A sulfur vacancy (V_S) in Al1 Cu1 S1 Se1 (I212121) (at the allowed chemical potentials that minimize its formation energy) was studied in r²SCAN with HSE06 band edges, where its ΔH_f (E_F = E_VBM + E_g/2) equals 2.13 eV.
A phosphorus vacancy (V_P) in As1 Be2 Ge2 P3 (C2) (2b lattice site, (x, y, z) = (0, 0.78, 0.5), growth limit where this defect forms most easily) was studied in r²SCAN with HSE06 band edges, where its ΔH_f (E_F = E_VBM + E_g/2) equals 1.92 eV.
Within r²SCAN with HSE06 band edges, an iron dopant on a copper site (Fe_Cu) in Cu2 Hg1 In2 S5 (Cm) (2a (0, 0, 0), allowed μ_i giving the lowest defect ΔH_f) (remark: further charges may be stable) is found to have a ΔH_f (E_F = E_VBM + E_g/2) of 0.46 eV.
Within r²SCAN with HSE06 band edges, Mn on Mg's site in bridgmanite (MgSiO3) (Pnma) (in the growth that favours it most) is found to have a ΔH_f (E_F = E_VBM + E_g/2) of 0.25 eV.
Within r²SCAN+rVV10 with HSE06 band edges, the hydrogen interstitial (H_i) in Ba2 Se4 Si1 (P21/m) (at the allowed chemical potentials that minimize its formation energy) is found to have a ΔH_f (E_F = E_VBM + E_g/2) of 1.87 eV.
A magnesium dopant on a scandium site (Mg_Sc) in cubic ScN (at the allowed chemical potentials that minimize its formation energy) was studied in r²SCAN with HSE06 band edges, where its ΔH_f (E_F = E_VBM + E_g/2) equals 0.73 eV.
Within r²SCAN+rVV10 with HSE06 band edges, a carbon dopant on a phosphorus site (C_P) in Ba1 Ca1 Mg1 P1 Sb1 (Cmc21) (at the allowed chemical potentials that minimize its formation energy) is found to have a ΔH_f (E_F = E_VBM + E_g/2) of 2.25 eV.
Within r²SCAN with HSE06 band edges, an oxygen self-interstitial (O_i) in Ga6 O14 Sr5 (P21/c) (at the allowed chemical potentials that minimize its formation energy) is found to have a ΔH_f (E_F = E_VBM + E_g/2) of 2.02 eV.
An oxygen dopant on a sulfur site (O_S) in B1 SrS (at the allowed chemical potentials that minimize its formation energy) was studied in r²SCAN+rVV10 with HSE06 band edges, where its ΔH_f (E_F = E_VBM + E_g/2) equals 0.98 eV.
Within r²SCAN+rVV10 with HSE06 band edges, N on O's site in V2O3(SeO3)2 (P21/c) (site 4e at 0.06 0.54 0.84, in the growth that favours it most) (remark: further charges may be stable) is found to have a ΔH_f (E_F = E_VBM + E_g/2) of 3.86 eV.
Within r²SCAN with HSE06 band edges, a selenium self-interstitial (Se_i) in Ga2 Se1 Si1 (I-42d) (at the allowed chemical potentials that minimize its formation energy) (remark: further charges may be stable) is found to have a ΔH_f (E_F = E_VBM + E_g/2) of 2.92 eV.
A calcium vacancy (V_Ca) in Al2 Ca2 O5 (Fmmm) (at the allowed chemical potentials that minimize its formation energy) was studied in r²SCAN with HSE06 band edges (remark: further charges may be stable), where its ΔH_f (E_F = E_VBM + E_g/2) equals 0.71 eV.
An oxygen dopant on an arsenic site (O_As) in ordered AlSb0.125As0.875 (F-43m) (24g position, fractional coordinates 0.5, 0.25, 0.25, growth environment where the defect forms most readily) was studied in r²SCAN with HSE06 band edges (remark: further charges may be stable), where its ΔH_f (E_F = E_VBM + E_g/2) equals 2.82 eV.
The hydrogen interstitial (H_i) in Hf1 Na2 O7 Si2 (P-1) (at the allowed chemical potentials that minimize its formation energy) was studied in r²SCAN with HSE06 band edges, where its ΔH_f (E_F = E_VBM + E_g/2) equals 0.97 eV.
Interstitial S in MgIn2S4 (Fd-3m) (in the growth that favours it most) was studied in r²SCAN with HSE06 band edges (remark: further charges may be stable), where its ΔH_f (E_F = E_VBM + E_g/2) equals 1.50 eV.
Within r²SCAN+rVV10 with HSE06 band edges, the carbon interstitial (C_i) in 2H-WS2 (at the allowed chemical potentials that minimize its formation energy) is found to have a ΔH_f (E_F = E_VBM + E_g/2) of 3.58 eV.
A barium self-interstitial (Ba_i) in Al2 Ba1 Te4 (P4/nbm) (at the allowed chemical potentials that minimize its formation energy) was studied in r²SCAN+rVV10 with HSE06 band edges (remark: further charges may be stable), where its ΔH_f (E_F = E_VBM + E_g/2) equals 0.52 eV.
Al vacancy in InAlSb2 (P-4m2) (in the growth that favours it most) was studied in r²SCAN+rVV10 with HSE06 band edges (remark: further charges may be stable), where its ΔH_f (E_F = E_VBM + E_g/2) equals 1.87 eV.
A lithium dopant on a strontium site (Li_Sr) in Mg1 Si1 Sr1 (Pnma) (at the allowed chemical potentials that minimize its formation energy) was studied in r²SCAN with HSE06 band edges, where its ΔH_f (E_F = E_VBM + E_g/2) equals 0.58 eV.
In on Al's site in In3AlO6 (R-3) (site 3b at 0 0 0.5, in the growth that favours it most) was studied in r²SCAN with HSE06 band edges, where its ΔH_f (E_F = E_VBM + E_g/2) equals 0.44 eV.
Within r²SCAN with HSE06 band edges, a fluorine vacancy (V_F) in Ag1 F5 Na4 (Immm) (Wyckoff 4j, (x, y, z) = (0.5, 0, 0.11), defect E_f minimized over growth conditions) (remark: further charges may be stable) is found to have a ΔH_f (E_F = E_VBM + E_g/2) of 2.60 eV.
An aluminum-on-gallium antisite (Al_Ga) in ordered Ga0.2Al0.8Sb (Imm2) (at the allowed chemical potentials that minimize its formation energy) was studied in r²SCAN+rVV10 with HSE06 band edges, where its ΔH_f (E_F = E_VBM + E_g/2) equals -0.01 eV.
O on F's site in SrVO2(SeO3)F (Pbca) (in the growth that favours it most) was studied in r²SCAN with HSE06 band edges, where its ΔH_f (E_F = E_VBM + E_g/2) equals 1.13 eV.
A selenium-on-tellurium antisite (Se_Te) in Ag2 In2 Se3 Te1 (C2) (at the allowed chemical potentials that minimize its formation energy) was studied in r²SCAN+rVV10 with HSE06 band edges, where its ΔH_f (E_F = E_VBM + E_g/2) equals -0.01 eV.
The hydrogen interstitial (H_i) in monoclinic ZnWO4 (at the allowed chemical potentials that minimize its formation energy) was studied in r²SCAN with HSE06 band edges (remark: further charges may be stable), where its ΔH_f (E_F = E_VBM + E_g/2) equals -0.26 eV.
Within r²SCAN with HSE06 band edges, a magnesium dopant on a sodium site (Mg_Na) in H1 K1 Na2 O2 (I4mm) (at the allowed chemical potentials that minimize its formation energy) is found to have a ΔH_f (E_F = E_VBM + E_g/2) of 0.21 eV.
The hydrogen interstitial (H_i) in Mg3 O6 W1 (R-3) (at the allowed chemical potentials that minimize its formation energy) was studied in r²SCAN with HSE06 band edges, where its ΔH_f (E_F = E_VBM + E_g/2) equals 0.13 eV.
Within r²SCAN with HSE06 band edges, a palladium self-interstitial (Pd_i) in H5 Pd1 Rb3 (P4/mbm) (host decomposition products as atomic reservoirs) (remark: further charges may be stable) is found to have a ΔH_f (E_F = E_VBM + E_g/2) of 1.07 eV.
Within r²SCAN+rVV10 with HSE06 band edges, a nitrogen dopant on a sulfur site (N_S) in Au1 Ba1 La1 S2 Se1 (Cmcm) (at the allowed chemical potentials that minimize its formation energy) (remark: further charges may be stable) is found to have a ΔH_f (E_F = E_VBM + E_g/2) of 3.63 eV.
A nitrogen dopant on a selenium site (N_Se) in In1 Se3 Si1 (C2/m) (Wyckoff 4i, x = 0.14, y = 0, z = 0.92, growth conditions giving the defect its lowest formation energy) was studied in r²SCAN+rVV10 with HSE06 band edges, where its ΔH_f (E_F = E_VBM + E_g/2) equals 2.32 eV.
Sr vacancy in Sr2GaSbO6 (I4/m) (in the growth that favours it most) was studied in r²SCAN with HSE06 band edges, where its ΔH_f (E_F = E_VBM + E_g/2) equals 3.29 eV.
Within r²SCAN with HSE06 band edges, an aluminum dopant on a carbon site (Al_C) in 24R-SiC (R3m) (3a (0, 0, 0.24), allowed μ_i giving the lowest defect ΔH_f) (remark: further charges may be stable) is found to have a ΔH_f (E_F = E_VBM + E_g/2) of 7.18 eV.